Computed values

We ran HSE06 on Fe5Ni (space group P4/mmm) (-3% uniaxial strain along [001]) (remark: not the ground state) and found that its net magnetization is 2.7 μB per atom.